First-principles data

Sn2SiGeO8 (No. 47) by GGA-PBEsol => unit cell volume (12 atoms) 126.1 Å³
Fe2PdNi (No. 123) by GGA-PBEsol => unit cell volume (Z = 3) 147.1 Å³
NiAuIn (No. 74) by WC => unit cell volume 217.7 Å³, number of formula units Z 4
SnMoO4 (No. 52) by r²SCAN => unit cell volume (Z = 4) 333.8 Å³, volume per atom 13.91 Å³
hexagonal InGaO3 (No. 194) by vdW-DF3-opt2 => unit cell volume 116.9 Å³, number of atoms in the cell 10
PdCo3SiGe3 (Cm) by r²SCAN => unit cell volume (16 atoms) 215.4 Å³
La2Co2CSi2 (C2/m) by GGA-PBEsol => unit cell volume (Z = 2) 237.2 Å³
Hg2SeTe (No. 160) by GGA-PBE => unit cell volume (hexagonal axes) 410.2 Å³, number of formula units Z 3
SrAu2CuSn (No. 119) by PET-MAD-S 1.6 (machine-learned potential) => unit cell volume (Z = 2) 223.8 Å³, volume per atom 22.38 Å³
ZrTi3 (No. 194) by PET-MAD-S 1.6 (machine-learned potential) => unit cell volume 152.5 Å³, number of formula units Z 2
ScCuGe (No. 189) by r2SCAN+rVV10 => unit cell volume (Z = 3) 143.4 Å³, volume per atom 15.93 Å³
Fe7Pd2 (No. 164) by DFT-LDA => unit cell volume (Z = 1) 106.4 Å³
rocksalt tantalum(IV) carbide by GGA-PBE => unit cell volume (Z = 4) 89.87 Å³, volume per atom 11.23 Å³
Pt2GaSe5F (C2/m) by r2SCAN+rVV10 => unit cell volume (Z = 4) 764.3 Å³, volume per atom 21.23 Å³
MgAl2Ti3O10 (No. 8) by r²SCAN => unit cell volume 345.3 Å³, number of formula units Z 2
GdMnRuSn2 (No. 119) by PET-OMat-S (machine-learned potential) => unit cell volume 214.3 Å³, number of formula units Z 2
ordered Mg0.5Cd0.5Se (No. 156) by r²SCAN => unit cell volume (4 atoms) 110.1 Å³
LaRu2Si2N (No. 139) by r²SCAN => unit cell volume (12 atoms) 192.3 Å³
L10 CuNi (No. 123) by GGA-PBE => unit cell volume (Z = 1) 22.70 Å³
VSiC2 (No. 160) by PET-OMat-S (machine-learned potential) => unit cell volume (hexagonal axes, 12 atoms) 132.9 Å³
K2SrThSe4 (No. 10) by r2SCAN+rVV10 => unit cell volume (8 atoms) 252.7 Å³
Sc6ZrSnO2 (Cm) by GGA-PBEsol => unit cell volume 360.1 Å³, number of atoms in the cell 20, volume per atom 18.00 Å³
SrPb2SnTe3S (No. 6) by r²SCAN => unit cell volume 269.9 Å³, number of formula units Z 1
Ba2ScAuO6 (Fm-3m) by HSE => unit cell volume (40 atoms) 542.6 Å³